Simulation summary

CuC₆O₄N₈H₄ (P1̄, triclinic) by r2SCAN+rVV10 -> formation energy from the elements 0.07 eV/atom
Ca3Ge2As4 (P21/c), (010) surface, ending in Ca2As2 over Ge by r2SCAN meta-GGA -> computed surface band gap 0.92 eV